Crystal & Symmetry & Theory & Result \\
\hline
ZrAg$_{2}$CaF$_{8}$ & I-4 & r²SCAN & electron eff. mass (ab plane) 0.61 m_e; conduction-band effective mass along c 0.78 m_e \\
K2LiP & Cmcm & r2SCAN+rVV10 & conduction-band effective mass along a 0.23 m_e; conduction-band effective mass along c 0.24 m_e; m$_{e}$*[010] 0.27 m_e \\
BiCa$_{2}$Ba$_{2}$SbSe & I4mm & r2SCAN+rVV10 & electron eff. mass (ab plane) 0.20 m_e; conduction-band effective mass along c 1.3 m_e \\
LaCuMg2S4 & Cmcm & r²SCAN & m$_{e}$*[010] 0.47 m_e; conduction-band effective mass along a 0.52 m_e; conduction-band effective mass along c 0.66 m_e \\
TbBaIO$_{6}$ & P312 & r²SCAN & electron eff. mass (ab plane) 0.60 m_e; conduction-band effective mass along c 0.64 m_e \\
AuRb$_{2}$Br$_{2}$Cl$_{2}$ & P-1 & r2SCAN+rVV10 & electron m* at 12° relative to [011] 4.0 m_e; electron m* at 12° relative to [101] 12 m_e \\
trigonal KNaTeO3·3H2O & P31c & r²SCAN & electron eff. mass (ab plane) 1.9 m_e; conduction-band effective mass along c 1.1 m_e \\
TiFr$_{2}$Te$_{3}$O$_{12}$ & R-3m & r²SCAN & electron eff. mass (ab plane) 0.56 m_e; conduction-band effective mass along c 0.46 m_e \\
Rb$_{2}$CaCdP$_{2}$ (rubidium calcium cadmium phosphide) & Ibam & r2SCAN+rVV10 & conduction-band effective mass along c 0.21 m_e; m$_{e}$*[010] 0.25 m_e; conduction-band effective mass along a 0.27 m_e \\
MgHgCd2Se4 & I-42m & r2SCAN+rVV10 & electron eff. mass (ab plane) 0.12 m_e; conduction-band effective mass along c 0.13 m_e \\
Ni$_{3}$Ag$_{2}$Cl$_{8}$ & C2/m & r2SCAN+U & conduction-band effective mass along c 2.8 m_e; m$_{e}$*[010] 3.2 m_e \\
Pu$_{2}$ThO$_{6}$ & P-3m1 & r²SCAN & electron eff. mass (ab plane) 3.8 m_e \\